DFT results

We ran HSE06 on AuCaBi (F-43m, cubic) and found that its density of states within about 0.4 eV of the Fermi energy is 0.080 states/eV per atom. When SrYO (C2/m, monoclinic) is calculated with r²SCAN+D3(BJ)-ATM, the density of states within about 0.4 eV of the Fermi energy is 0.669 states/eV per atom. When Ni6CuAu (P2/m, monoclinic) (m/n superlattice, m = 1, n = 1) is calculated with LDA, the density of states within about 0.4 eV of the Fermi energy is 1.489 states/eV per atom, the DOS spin polarization near EF is -51.56 % and the maximum local spin moment is 0.526 μB. We ran r²SCAN on Ga2Al3O8 (C2/m) (+1% biaxial strain in the (010) plane) and found that its density of states within about 0.4 eV of the Fermi energy is 0.397 states/eV per atom, its energy relative to the unstrained structure is 2.301 meV per atom and its mean in-plane stress σ∥ (positive = tensile) is 3.620 GPa. When Ti2CrIr (Fm-3m) is calculated with PBEsol, the density of states within about 0.4 eV of the Fermi energy is 0.892 states/eV per atom, the DOS spin polarization near EF is -33.92 % and the maximum local spin moment is 0.784 μB. When Sc2BiTe (C2/m, monoclinic) is calculated with r²SCAN+D3(BJ)-ATM, the density of states within about 0.4 eV of the Fermi energy is 0.578 states/eV per atom. When tin substituting for gallium in LaY2Ga6 (P-31m, trigonal) (1/18 substitution) is calculated with SG4, the density of states within about 0.4 eV of the Fermi energy is 0.441 states/eV per atom. When osmium substituting for iron in BaFeAl3 (Pm-3m, cubic) (1/7 substitution) is calculated with BEEF-vdW, the density of states within about 0.4 eV of the Fermi energy is 0.392 states/eV per atom. When tungsten substituting for niobium (site 1 of 4) in Ta2Nb4As3P3 (Cm, monoclinic) (1/12 substitution) is calculated with r²SCAN, the density of states within about 0.4 eV of the Fermi energy is 0.248 states/eV per atom. We ran r²SCAN+D3(BJ) on bismuth substituting for platinum in 1T-PtSe2 (1/9 substitution) and found that its density of states within about 0.4 eV of the Fermi energy is 0.180 states/eV per atom. We ran r²SCAN+SOC on cadmium substituting for aluminum in Nb4AlC3 MAX phase (16.7% Cd substitution) and found that its density of states within about 0.4 eV of the Fermi energy is 0.267 states/eV per atom. When Pb substituting for Ru in NbRu2Al (Fm-3m) (1 in 16) is calculated with LDA, the density of states within about 0.4 eV of the Fermi energy is 0.393 states/eV per atom. We ran PBEsol on BaCd3O4 (Cmmm, orthorhombic) and found that its density of states within about 0.4 eV of the Fermi energy is 0.132 states/eV per atom and its highest Γ-point phonon frequency of the simulation cell is 517.9 cm-1. We ran rSCAN on Sr4Al2InPbBi8 (Pmm2, orthorhombic) and found that its density of states within about 0.4 eV of the Fermi energy is 0.425 states/eV per atom. We ran PBEsol on BaCo2Ga9 (P6/mmm, hexagonal) and found that its density of states within about 0.4 eV of the Fermi energy is 0.224 states/eV per atom. We ran LDA on Mg3AgIn12 (P4/mmm) and found that its density of states within about 0.4 eV of the Fermi energy is 0.420 states/eV per atom. When Pd substituting for Pt in Pt3Al (Pm-3m) (1 in 24) is calculated with r²SCAN+SOC, the density of states within about 0.4 eV of the Fermi energy is 0.576 states/eV per atom. When Nb2TaVPb4Sb4 (I4mm, tetragonal) is calculated with PBEsol, the density of states within about 0.4 eV of the Fermi energy is 0.536 states/eV per atom, the DOS spin polarization near EF is 12.97 % and the maximum local spin moment is 1.240 μB. We ran MS-PBEl on PtPdAgAl (P4mm, tetragonal) and found that its density of states within about 0.4 eV of the Fermi energy is 0.262 states/eV per atom. We ran HSE06 on FeSnPb (Ima2, orthorhombic) (ferromagnetic (100) sheets with alternating magnetization) and found that its density of states within about 0.4 eV of the Fermi energy is 0.443 states/eV per atom, its maximum local spin moment is 3.162 μB and its energy difference E − E(FM start) is 239.7 meV per Fe atom. When HfNbSn (Fmm2, orthorhombic) is calculated with r²SCAN, the density of states within about 0.4 eV of the Fermi energy is 0.773 states/eV per atom, the highest Γ-point phonon frequency of the simulation cell is 205.0 cm-1 and the mixing energy relative to Nb2Sn and Hf2Sn in the I4/mmm structure is 16.61 meV per atom. When strontium substituting for yttrium in cubic Laves phase YCo2 (Fd-3m, cubic) (25% Sr substitution) is calculated with SCAN (remark: doubtful: the cells may differ in a second way, such as a distortion that only some of them made, so their differences needn't come from the stated change), the density of states within about 0.4 eV of the Fermi energy is 0.759 states/eV per atom, the DOS spin polarization near EF is -56.04 %, the M_tot per cell is 8.99 μB and the maximum local spin moment is 1.471 μB. We ran r²SCAN+SOC on NbWCu2Al4 (C222, orthorhombic) (P-4m2 ordering) and found that its density of states within about 0.4 eV of the Fermi energy is 0.570 states/eV per atom. We ran r²SCAN on a neutral scandium monovacancy in ScTiSnN (P-3m1, trigonal) (32-atom host supercell) and found that its density of states within about 0.4 eV of the Fermi energy is 0.540 states/eV per atom. When Am (I4/mmm) is calculated with PBEsol, the density of states within about 0.4 eV of the Fermi energy is 2.076 states/eV per atom and the maximum local spin moment is 6.073 μB. When Ti2GaGe3 (Amm2, orthorhombic) is calculated with r²SCAN+SOC, the density of states within about 0.4 eV of the Fermi energy is 0.329 states/eV per atom. When Ti2MgZnGa2 (P-6m2, hexagonal) (m/n superlattice, m = 1, n = 1) is calculated with WC, the density of states within about 0.4 eV of the Fermi energy is 0.586 states/eV per atom. When Fe4Pd5 (I4/mmm, tetragonal) is calculated with MS1, the density of states within about 0.4 eV of the Fermi energy is 0.771 states/eV per atom, the DOS spin polarization near EF is -60.39 % and the maximum local spin moment is 3.212 μB. When Y2Co3AlGe4 (P-4m2) is calculated with r²SCAN (remark: doubtful: the cells may be in different spin or electronic states, so their differences needn't come from the stated change), the density of states within about 0.4 eV of the Fermi energy is 0.548 states/eV per atom, the DOS spin polarization near EF is -20.57 % and the maximum local spin moment is 1.265 μB. We ran optPBE-vdW on Ga3B5N6Sb2 (Pm, monoclinic) and found that its density of states within about 0.4 eV of the Fermi energy is 0.123 states/eV per atom. We ran r²SCAN on cadmium substituting for magnesium in MgPt3 (Cmmm, orthorhombic) (1/8 substitution) and found that its density of states within about 0.4 eV of the Fermi energy is 0.642 states/eV per atom. We ran MS-PBEl on TaMoC2 (P-6m2) (2 + 2 superlattice) and found that its density of states within about 0.4 eV of the Fermi energy is 0.469 states/eV per atom.